{"formula": "cubic CuRh2Nb", "sg": "Fm-3m", "xc": "r2SCAN-L", "volume [Å³/atom]": 14.5}